Computed values

r²SCAN shifted to the HSE06 gap gives orthorhombic Na2LiUSe4 [Fmmm] a refractive index at long wavelengths of 2.53, an electronic permittivity of 6.38, a refractive index at 589 nm of 2.92, a birefringence at long wavelengths of 0.230, a birefringence at 589 nm of 0.235 and an onset of direct absorption at 1 per μm of 1.85 eV.
DFT (LDA) gives tetragonal Y10ZnIn [I4/mmm] an energy of formation of -0.15 eV per atom.
DFT (r2SCAN) predicts that rhombohedral ordered Sc2Mg0.5Zn0.5Pd [R-3m] has a wavelength (dip in reflectance) of 560 nm and a reflectance (dip in reflectance) of 32 %.
r²SCAN+rVV10 gives monoclinic K2LiUSe4 [P2/m] an electrons per atom (filled shells, K 3p) of 6.0, a band centre from the valence band top (filled shells, K 3p) of -13.24 eV, an electrons per atom (filled shells, U 6d) of 2.6, an electrons per atom (filled shells, U 5f) of 2.8, a band centre from the valence band top (filled shells, U 5f) of -0.63 eV and an electrons per atom (filled shells, Se 4p) of 4.7.
r²SCAN+rVV10 gives a-Ge0.42Ti0.27Nb0.19Hf0.12O2.095 (remark: a learned potential made the glass) a density of 4.61 g/cm³.
DFT (PBEsol) predicts that RbBrCl2 [R-3m] has a lowest optical phonon at the zone centre (negative if imaginary) of 53.45 cm⁻¹, a mean electronic relative permittivity of 3.396, a long-wavelength refractive index (mean over directions) of 1.843 and a birefringence (extraordinary less ordinary index) of 0.591.
DFT (r2SCAN) predicts that monoclinic K2(HCO3)F·H2O [P2_1/m] has a bulk over shear modulus of 3.64, a longitudinal sound speed of 4.31 km/s, a transverse sound speed of 1.93 km/s, a mean sound speed of 2.18 km/s, a Debye temperature of 278 K and a minimum lattice thermal conductivity of 0.84 W/(m K).
DFT (r2SCAN) gives tetragonal Ti2V2Al [I4/mmm] a net moment of 0.00 μB per atom.
DFT (r2SCAN) gives rhombohedral Sc2MgS [R-3m] an interband ε2 (0.5 eV) of 41, an interband ε2 (0.75 eV) of 48, an interband ε2 (1 eV) of 31, an interband ε2 (1.25 eV) of 17, an interband ε2 (1.5 eV) of 16 and an interband ε2 (2 eV) of 16.
DFT (r2SCAN) gives trigonal LaMg2As2 [P-3m1] a volume of 24.1 Å³ per atom.
DFT (r2SCAN) predicts that Cu2As2O7 [C2/m] has an elastic constant (C46) of 20.1 GPa.
r²SCAN-L predicts that K3Ta2AsS11 [Cc] has a calculated least direct gap of 2.04 eV. As measured, K3Ta2AsS11 (Cc) has an optical gap of 2.21 eV (powder, electronic absorption spectroscopy).
DFT (r2SCAN) predicts that orthorhombic BaSr2Ga [Cmcm] has a volume of 43.4 Å³ per atom.
DFT (r2SCAN) gives tetragonal SrCa2MgNi [P4/mmm] a field gradient Vzz (Ni) of -5.44 ×10²¹ V/m², a field gradient's asymmetry (Ni) of 0.00, a quadrupole coupling size (Ni) of 21.3 MHz and a highest NQR line (Ni) of 10.7 MHz.
hybrid DFT (HSE06) predicts that orthorhombic MgPb2S3 [Immm] (remark: doubtful) has a hole mass (harmonic mean over directions) of 0.378 m_e.
DFT (r2SCAN) predicts that Cu4TiS4 [I-42m] has a shear modulus of 40 GPa and a Young's modulus of 103 GPa.
DFT (r2SCAN) gives a (111) slab of clinocervantite (SbO2) (terminated by O over O, O and SbO, from the bulk band edges) a surface ionization energy of 7.31 eV.
r²SCAN shifted to the HSE06 gap gives Ac6TcO12 [R-3] a refractive index at 589 nm (across c) of 2.21 and a refractive index at 589 nm (along c) of 2.14.
r²SCAN+D3(BJ) predicts that a neutral missing S atom (next to 3 Ta) in trigonal HfTaS2Te2 [P3m1] (24-atom cell) has a mean outward shift of the defect site's first shell of neighbours of 0.463 Å and a largest shift of a host atom of 0.498 Å.
r²SCAN+rVV10 gives trigonal Cs3Sn2GeBr9 [P-3m1] a calculated least direct gap with spin-orbit coupling of 0.19 eV.
r²SCAN+U predicts that CsMn2FeO6 [C2/m] has a shear modulus of 31 GPa and a Young's modulus of 80 GPa.
DFT (r2SCAN) predicts that NiRu2Pt8 [C2/m] has a volume of 14.7 Å³ per atom.
DFT (r2SCAN) predicts that copper dissolved at low concentration in orthorhombic ScNbB4 [Immm] (remark: it replaces Sc) has a heat of solution at saturation of 1.49 eV and a change of volume of -2.3 Å³ per solute atom.
r²SCAN+rVV10 gives monoclinic ScSnTe3 [P2_1/m] a unscreened plasma energy of free electrons of 2.15 eV, a least unscreened plasma energy over polarisations of 1.54 eV, a lowest plasmon of 15.82 eV, a sunlight absorbed by an opaque piece of 64 %, a daylight through a 10 nm film of 39 % and a width of hyperbolic range of 0.00 eV.